* Al2 H2 Sr1 (space group P-3m1): r2SCAN meta-GGA mean atoms-in-molecules (AIM) charge on Sr 1.46 e, mean atoms-in-molecules (AIM) charge on Al 0.10 e, mean atoms-in-molecules (AIM) charge on H -0.83 e
* Lu1 Tc2 (space group P6_3/mmc): r2SCAN meta-GGA (remark: metallic, and in good metals electrons carry most of the heat) Pugh ratio (K/G) 7.28, longitudinal sound velocity 4.39 km/s, transverse sound velocity 1.50 km/s, average sound velocity 1.70 km/s, θD 195 K, minimum lattice thermal conductivity 0.61 W m-1 K-1
* Ca1 Pd2 Sb1 (space group R-3m): r2SCAN meta-GGA width of the photon-energy range with hyperbolic dispersion 0.32 eV, average interband ε₂ between 800 and 2500 nm 11
* a-TiO2–La2O3–Al2O3–Nb2O5 (63.9 mol% TiO2, 13.6 mol% La2O3, 12.2 mol% Al2O3, 10.2 mol% Nb2O5): r2SCAN+rVV10 (remark: a learned potential made the glass; this method failed its lab check; its conductivities tend to be low) vibrational thermal conductivity at 100 K in the Allen–Feldman model 0.416 W m-1 K-1, vibrational thermal conductivity at 150 K in the Allen–Feldman model 0.600 W m-1 K-1, vibrational thermal conductivity at 200 K in the Allen–Feldman model 0.734 W m-1 K-1, vibrational thermal conductivity at 250 K in the Allen–Feldman model 0.832 W m-1 K-1, vibrational thermal conductivity at 400 K in the Allen–Feldman model 0.993 W m-1 K-1, vibrational thermal conductivity at 500 K in the Allen–Feldman model 1.04 W m-1 K-1
* Ca1 Mo2 O8 Tb1 (space group I-4): HSE06 hybrid DFT (remark: 4f moments left out) largest magnitude of the magnetisation integrated over one Mo-centred atomic sphere 0.45 μB
* Co1 Mn3 Ni2 (space group P4/mmm): r2SCAN meta-GGA formation energy -0.3 eV/atom
* Ga1 Pt3 (space group I4/mcm): r2SCAN meta-GGA Pt 5d electron count per atom (filled states) 8.9, centre of gravity of the occupied Pt 5d states with respect to the Fermi energy -3.37 eV, Ga 4s electron count per atom (filled states) 1.2, centre of gravity of the occupied Ga 4s states with respect to the Fermi energy -7.20 eV, Ga 4p electron count per atom (filled states) 2.1, centre of gravity of the occupied Ga 4p states with respect to the Fermi energy -4.88 eV
* Tl2Cd2UO6 (space group C2/m): r2SCAN shifted to the HSE06 gap refractive index (589 nm, nearly ⊥ ab plane) 2.25, refractive index at 589 nm in a direction 9° from the a axis 2.31, index of refraction along b at a wavelength of 589 nm 2.32
* Al9 Ir3 Y2 (space group C2/c): r2SCAN meta-GGA Y 4d partial density of states at the Fermi level per eV per Y atom 0.58, Ir 5d partial density of states at the Fermi level per eV per Ir atom 0.27, Al 3p partial density of states at the Fermi level per eV per Al atom 0.20
* (11-20) Au2 Sr1 Y1 Zn2 surface (space group P-3m1), 6.8 Å thick film: r2SCAN meta-GGA (remark: doubtful) mean density of states in a window of roughly ±0.2 eV centred on EF 0.833 states/eV per atom
* Al1 Ce2 Ru2 (space group Cmce): r2SCAN meta-GGA mean atoms-in-molecules (AIM) charge on Ce 1.12 e, mean atoms-in-molecules (AIM) charge on Ru -1.70 e, mean atoms-in-molecules (AIM) charge on Al 1.17 e
* Au1 La2 Zn1 (space group Pmma): r2SCAN meta-GGA calculated band-gap energy 0.0 eV
* In2 P4 Sn1 Zn1 (space group I-42m), conduction-band electrons: r2SCAN+SOC S (300 K, doping 1e+18 cm⁻³) -196 μV K⁻¹, S (300 K, doping 1e+19 cm⁻³) -66 μV K⁻¹, S (300 K, doping 1e+20 cm⁻³) -53 μV K⁻¹
* Cl2 I4 Rb2 Zr1 (space group C2/m), under biaxial strain of +1.5% in the (001) plane: GGA-PBEsol mean atomic volume 38 Å³/atom
* Au4 In1 Pd1, (100)-oriented slab, film thickness ~9 Å, plane indexed on the ordered lattice, Cu replacing the outermost Au atoms: HSE06 hybrid DFT WF 4.5 eV
* Be4 O6 Si1 (space group C222): r2SCAN, quasi-harmonic to first order r2SCAN-calculated average linear thermal expansivity at room temperature 4.8 ppm/K, linear thermal expansivity α averaged from 300 K to 1000 K using the r2SCAN meta-GGA 7.7 ppm/K, thermodynamic Gruneisen parameter γth at room temperature from the r2SCAN meta-GGA 0.90, (∂P/∂T)_V at room temperature (r2SCAN) 2.51 MPa/K